Calculated properties

Ag1 Pt3 [Pm-3m, #221]
functional: MACE-MPA-0 (machine-learned potential)
conventional cell volume: 63.54 Å³
number of formula units Z: 1
volume per atom: 15.89 Å³

As1 Ga3 In1 N3 [P3m1, #156]
functional: DFT-PBE
volume of the unit cell (Z = 1): 124.0 Å³

Mn1 O6 Sr1 W1 [P21/c, #14]
functional: r2SCAN+U
unit cell volume: 448.6 Å³
number of formula units Z: 4
volume per atom: 12.46 Å³

Al1 P1 S4 [I-4, #82]
functional: PET-OMat-S (machine-learned potential)
cell volume V (12 atoms): 284.2 Å³

Pt1 Si1 V1 [F-43m, #216]
functional: SevenNet-l3i5 (machine-learned potential)
unit cell volume (Z = 4): 197.4 Å³
volume per atom: 16.45 Å³

Ag2 K1 Se2 Tl1 [P-3m1, #164]
functional: PET-OMat-S (machine-learned potential)
unit cell volume: 167.9 Å³
number of formula units Z: 1

face-centered cubic Zr
functional: DFT-PBE
unit cell volume: 92.79 Å³
number of atoms in the cell: 4
volume per atom: 23.20 Å³

Rb2CuAuBr6 [I4/mmm]
functional: hybrid DFT (HSE06)
conventional cell volume (Z = 2): 668.0 Å³

chalcopyrite CdSiAs2
functional: hybrid DFT (HSE06)
volume of the conventional unit cell: 383.5 Å³
number of atoms in the cell: 16
volume per atom: 23.97 Å³

Al1 Eu2 F7 [C2/m, #12]
functional: DFT-PBE
cell volume (40 atoms): 588.4 Å³

Al3 As4 Ga1 [P-43m, #215]
functional: GFN1-xTB (tight binding)
cell volume V: 177.8 Å³
number of formula units Z: 1
volume per atom: 22.22 Å³

Ag3PSe4 [P-43m]
functional: DFT-PBEsol
unit cell volume (8 atoms): 194.8 Å³

N2 O1 Zr2 [I4/mmm, #139]
functional: DFT (LDA)
volume of the conventional unit cell (10 atoms): 172.2 Å³

HfCrN2 [P3m1]
functional: DFT-PBEsol
unit-cell volume (Z = 1): 49.22 Å³

F2 Hg1 [Cmce, #64]
functional: DFT (r2SCAN)
conventional cell volume: 510.5 Å³
number of formula units Z: 12
volume per atom: 14.18 Å³

Al3 B1 N5 Sc1 [Cm, #8]
functional: DFT-PBEsol
unit cell volume: 202.4 Å³
number of atoms in the cell: 20